| crystal | space group | functional | inverse screening length μ [Å⁻¹] |
|---|---|---|---|
| rhombohedral zinc scandium oxide (Zn2Sc2O5) | R3m, No. 160 | a fit to the RPA's screening (on r2SCAN's bands) | 1.42 |
| Hf2(CN2)N2 | P-3m1 | a fit to the RPA's screening (on r2SCAN's bands) | 1.43 |
| rhombohedral BaZnSnWO6 | R3m, No. 160 | a fit to the RPA's screening (on r2SCAN's bands) | 1.40 |
| monoclinic BiGa2Al(BO3)4 | C2, No. 5 | a fit to the RPA's screening (on r2SCAN's bands) | 1.45 |
| cubic Lu2Ge2O7 | - | a fit to the RPA's screening (on r2SCAN's bands) | 1.50 |